[r²SCAN+D4] CuAu-ordered GaAlAs2 (P-4m2): cell volume = 90.30 Å³, number of atoms in the cell = 4
[GFN1-xTB (tight binding)] BiSe2 (P63/mmc): cell volume = 142.8 Å³, number of formula units Z = 2
[r²SCAN+rVV10] CdBr2Cl3 (P-1): cell volume = 341.4 Å³, number of atoms in the cell = 12
[r²SCAN+U] MgCrTiP3O12 (R3c): cell volume (hexagonal axes, 108 atoms) = 1285 Å³, volume per atom = 11.90 Å³
[r2SCAN] GaAuTe2 (I-42d): cell volume = 480.5 Å³, number of atoms in the cell = 16
[r²SCAN+rVV10] ZrBi2O5 (P21/c): cell volume (Z = 8) = 926.7 Å³
[PBE+D3] GaIn3Te4 (P3m1): cell volume = 279.5 Å³, number of formula units Z = 1, volume per atom = 34.94 Å³
[PBEsol] GaAg3O3 (R32): cell volume (hexagonal axes) = 301.9 Å³, number of formula units Z = 3, volume per atom = 14.38 Å³
[r2SCAN] Al2GaSb3 (P63mc): cell volume = 352.0 Å³, number of formula units Z = 2
[PBEsol] ZrTi3Ge2 (I4mm): cell volume = 200.6 Å³, number of formula units Z = 2
[r2SCAN] SnAlFe2 (P-3m1): cell volume (Z = 20) = 1292 Å³
[PBE] Ni3CoSmC (P6/mmm): cell volume = 150.6 Å³, number of atoms in the cell = 12, volume per atom = 12.55 Å³